DFT results

HSE06 predicts that LiNPPa [P4/nmm] has a calculated minimum direct band gap of 0.58 eV, a calculated fundamental gap including spin–orbit effects of 0.40 eV and a calculated minimum direct band gap with spin-orbit coupling of 0.47 eV.
HSE06 gives Li2NbI6 [R-3] a calculated minimum direct band gap of 1.10 eV.
r2SCAN gives GeNa2S4Te [I-4] a calculated minimum direct band gap of 2.09 eV and a calculated fundamental gap including spin–orbit effects of 1.96 eV.
r2SCAN+rVV10 predicts that Ca2Sb [I4/mmm] has a calculated minimum direct band gap of 0.19 eV and a calculated fundamental gap including spin–orbit effects of 0.08 eV.
HSE06 predicts that PtSe4V [Cm] has a calculated minimum direct band gap of 1.14 eV.
HSE06 predicts that F3Na3O3Te [R3] has a calculated minimum direct band gap of 4.59 eV, a calculated fundamental gap including spin–orbit effects of 4.56 eV and a calculated minimum direct band gap with spin-orbit coupling of 4.58 eV.
HSE06 gives CoGdO6Sr3 [R-3c] a calculated minimum direct band gap of 4.20 eV.
HSE06 predicts that ScTiRuO6 [P-31c] has a calculated minimum direct band gap of 2.52 eV.
HSE06 predicts that Cs2Rb2CdSb2 [R-3m] has a calculated minimum direct band gap of 1.45 eV, a calculated fundamental gap including spin–orbit effects of 1.25 eV and a calculated minimum direct band gap with spin-orbit coupling of 1.27 eV.
r2SCAN gives CsF5RbZn [Pmmm] a calculated minimum direct band gap of 0.28 eV.
HSE06 predicts that europium titanium oxide [Pm-3m] has a calculated minimum direct band gap of 0.62 eV.
HSE06 gives KNa5AlAs3 [P-1] a calculated minimum direct band gap of 1.36 eV.